Calculated properties

crystal	symmetry	functional	result
Pd14AuGe	Amm2	r²SCAN	energy above the convex hull 60 meV/atom; atomisation energy per atom 4.11 eV atom⁻¹; DOS(E_F) 1.20 per eV per atom; Sommerfeld constant without mass enhancement 45.4 mJ/(mol K²); crystal density 12.1 g cm⁻³; E_form (SOC) -0.073 eV atom⁻¹
Y3Cu2Si4	C2/m	r²SCAN	energy above the convex hull 0.0 meV/atom; atomisation energy per atom 5.11 eV atom⁻¹; DOS(E_F) 0.40 per eV per atom; Sommerfeld constant without mass enhancement 8.46 mJ/(mol K²); crystal density 5.00 g cm⁻³
Ba3Pt3Ga8	Immm	r²SCAN	energy above the convex hull 83 meV/atom; atomisation energy per atom 3.93 eV atom⁻¹; DOS(E_F) 0.26 per eV per atom; Sommerfeld constant without mass enhancement 8.5 mJ/(mol K²); crystal density 8.12 g cm⁻³; E_form (SOC) -0.637 eV atom⁻¹
Au8Ga2Si	C2/m	r²SCAN	energy above the convex hull 61 meV/atom; atomisation energy per atom 3.46 eV atom⁻¹; DOS(E_F) 0.27 per eV per atom; Sommerfeld constant without mass enhancement 7.0 mJ/(mol K²); crystal density 14.61 g cm⁻³; E_form (SOC) -0.036 eV atom⁻¹
Ni6SbSe2	I4mm	r²SCAN	energy above the convex hull 48 meV/atom; atomisation energy per atom 4.12 eV atom⁻¹; DOS(E_F) 0.60 per eV per atom; Sommerfeld constant without mass enhancement 12.69 mJ/(mol K²); crystal density 8.38 g cm⁻³; E_form (SOC) -0.174 eV atom⁻¹
SrTi2Bi2O	P4/mmm	r²SCAN	energy above the convex hull 22 meV/atom; atomisation energy per atom 4.45 eV atom⁻¹; DOS(E_F) 0.19 per eV per atom; Sommerfeld constant without mass enhancement 2.70 mJ/(mol K²); crystal density 7.37 g cm⁻³; E_form (SOC) -1.342 eV atom⁻¹
Ti3CrB4	Pm	r²SCAN	energy above the convex hull 73 meV/atom; atomisation energy per atom 6.08 eV atom⁻¹; DOS(E_F) 0.38 per eV per atom; Sommerfeld constant without mass enhancement 7.12 mJ/(mol K²); crystal density 4.99 g cm⁻³
Pd6Pt3Zn	P21/m	r²SCAN	energy above the convex hull 14 meV/atom; atomisation energy per atom 4.47 eV atom⁻¹; DOS(E_F) 1.38 per eV per atom; Sommerfeld constant without mass enhancement 32.4 mJ/(mol K²); crystal density 14.45 g cm⁻³; E_form (SOC) -0.163 eV atom⁻¹
SrCa4Rh2	Ima2	r²SCAN	energy above the convex hull 86 meV/atom; atomisation energy per atom 3.22 eV atom⁻¹; DOS(E_F) 0.55 per eV per atom; Sommerfeld constant without mass enhancement 9.03 mJ/(mol K²); crystal density 3.43 g cm⁻³
Pd2AuAl2	P4/mbm	r²SCAN	energy above the convex hull 74 meV/atom; atomisation energy per atom 4.43 eV atom⁻¹; DOS(E_F) 0.29 per eV per atom; Sommerfeld constant without mass enhancement 3.40 mJ/(mol K²); crystal density 10.11 g cm⁻³; E_form (SOC) -0.669 eV atom⁻¹
Sc2ZnGa2	C2/m	r²SCAN	energy above the convex hull 32 meV/atom; atomisation energy per atom 3.65 eV atom⁻¹; DOS(E_F) 0.43 per eV per atom; Sommerfeld constant without mass enhancement 5.10 mJ/(mol K²); crystal density 5.33 g cm⁻³
SrScMg2In4	R-3m	r²SCAN	energy above the convex hull 102 meV/atom; atomisation energy per atom 2.71 eV atom⁻¹; DOS(E_F) 0.42 per eV per atom; Sommerfeld constant without mass enhancement 8.00 mJ/(mol K²); crystal density 4.99 g cm⁻³
CuPSe	Pnma	r²SCAN	energy above the convex hull 6 meV/atom; atomisation energy per atom 3.45 eV atom⁻¹; DOS(E_F) 0.18 per eV per atom; Sommerfeld constant without mass enhancement 1.29 mJ/(mol K²); crystal density 4.97 g cm⁻³
V2CrMn	F-43m	r²SCAN	energy above the convex hull 82 meV/atom; atomisation energy per atom 4.05 eV atom⁻¹; DOS(E_F) 0.73 per eV per atom; Sommerfeld constant without mass enhancement 6.88 mJ/(mol K²); crystal density 6.70 g cm⁻³
YMnGe	Pnma	r²SCAN	energy above the convex hull 12 meV/atom; atomisation energy per atom 4.45 eV atom⁻¹; DOS(E_F) 0.50 per eV per atom; Sommerfeld constant without mass enhancement 3.54 mJ/(mol K²); crystal density 5.99 g cm⁻³
CePuI4	Imma	r2SCAN+U	energy above the convex hull 23 meV/atom; DOS(E_F) 0.53 per eV per atom; Sommerfeld constant without mass enhancement 7.44 mJ/(mol K²); crystal density 5.71 g cm⁻³; total DOS at the Fermi energy calculated with SOC 0.67 per eV per atom
Zr6VTe2	P-62m	r²SCAN	energy above the convex hull 15 meV/atom; atomisation energy per atom 5.31 eV atom⁻¹; DOS(E_F) 0.45 per eV per atom; Sommerfeld constant without mass enhancement 9.54 mJ/(mol K²); crystal density 7.21 g cm⁻³; E_form (SOC) -0.494 eV atom⁻¹
MgIn2Bi2	Cm	r2SCAN+rVV10	energy above the convex hull 86 meV/atom; atomisation energy per atom 2.48 eV atom⁻¹; DOS(E_F) 0.24 per eV per atom; Sommerfeld constant without mass enhancement 2.80 mJ/(mol K²); crystal density 7.35 g cm⁻³; E_form (SOC) -0.031 eV atom⁻¹
Ca3Ni3Si2	Pnma	r²SCAN	energy above the convex hull 0.0 meV/atom; atomisation energy per atom 4.21 eV atom⁻¹; DOS(E_F) 0.53 per eV per atom; Sommerfeld constant without mass enhancement 9.92 mJ/(mol K²); crystal density 3.59 g cm⁻³
Ti8MnSi2	Immm	r²SCAN	energy above the convex hull 79 meV/atom; atomisation energy per atom 4.88 eV atom⁻¹; DOS(E_F) 0.67 per eV per atom; Sommerfeld constant without mass enhancement 17.4 mJ/(mol K²); crystal density 4.80 g cm⁻³
ScMgZnGa	F-43m	r²SCAN	energy above the convex hull 82 meV/atom; atomisation energy per atom 2.89 eV atom⁻¹; DOS(E_F) 0.26 per eV per atom; Sommerfeld constant without mass enhancement 2.48 mJ/(mol K²); crystal density 4.76 g cm⁻³
PtCuAgAu	P4mm	r²SCAN	energy above the convex hull 40 meV/atom; atomisation energy per atom 4.06 eV atom⁻¹; DOS(E_F) 0.32 per eV per atom; Sommerfeld constant without mass enhancement 2.96 mJ/(mol K²); crystal density 15.25 g cm⁻³; E_form (SOC) -0.083 eV atom⁻¹
Sr2Ni5Zn5	Pmmm	r²SCAN	energy above the convex hull 35 meV/atom; atomisation energy per atom 3.05 eV atom⁻¹; DOS(E_F) 0.44 per eV per atom; Sommerfeld constant without mass enhancement 12.4 mJ/(mol K²); crystal density 6.99 g cm⁻³
SrPt6Ga12	R-3m	r²SCAN	energy above the convex hull 55 meV/atom; atomisation energy per atom 4.31 eV atom⁻¹; DOS(E_F) 0.16 per eV per atom; Sommerfeld constant without mass enhancement 7.4 mJ/(mol K²); crystal density 10.61 g cm⁻³; E_form (SOC) -0.612 eV atom⁻¹